First-principles data

Calculations on p-type carriers in KAlP₄O₁₂ (C2/m) with HSE06 with spin–orbit coupling (remark: The holes are so heavy that they may hop rather than move in bands, which the calculation assumes) yield a peak thermoelectric power factor per relaxation time at room temperature of 2.9 ×10¹⁰ W/(m K² s), a peak thermoelectric power factor per relaxation time at 600 K of 3.7 ×10¹⁰ W/(m K² s) and a peak thermoelectric power factor per relaxation time at 900 K of 3.9 ×10¹⁰ W/(m K² s).

Calculations on inverse spinel Fe₂TiO₄ (Imma) with DFT-HSE06 yield a heat of formation of -2.27 eV/atom. Experimentally, Fe2TiO4 (ulvöspinel, Fd-3m) has a formation enthalpy of -1497.5 kJ/mol (298 K).

With DFT-r2SCAN, we obtain for ZnZrF₆ (R-3) (uniaxial [0001] strain of -1.6%) an energy difference ΔE with respect to the unstrained lattice of 0.312 meV per atom and a stress along the uniaxial loading direction (positive for tension) of -0.301 GPa.

With r2SCAN+rVV10, we obtain for Na₃Sr₂YbBi₃ (Amm2) a DOS at the Fermi level of 0.089 per eV per atom.

Calculations on an yttrium vacancy in Y₂ZnS₄ (Pnma) (4c site at fractional coordinates (0.23, 0.25, 0.49), growth optimized for forming this defect) with r2SCAN with HSE06 band edges yield a defect formation energy ΔHD,q (q = +3, EF = EV) of 1.49 eV, a defect formation energy ΔHD,q (q = +1, EF = EV) of 2.17 eV, a defect formation energy ΔHD,q (q = 0, EF = EV) of 3.68 eV, a defect formation energy ΔHD,q (q = -1, EF = EV) of 4.85 eV, a defect formation energy ΔHD,q (q = -2, EF = EV) of 5.74 eV and a defect formation energy ΔHD,q (q = -3, EF = EV) of 7.20 eV.

Calculations on Sr₃Te₂S (P-3m1) with r2SCAN and r2SCAN+rVV10 yield an ωLO,max of 241 cm-1.

With WC, we obtain for B₃PAsSb (P3m1) a calculated minimum vertical band gap of 1.452 eV.

Calculations on NiMnSe₂ (P-3m1) with DFT-r2SCAN yield a mean atomic spin moment of nickel including its induced spin density of 1.54 μB and a mean atomic spin moment of manganese including its induced spin density of 4.53 μB.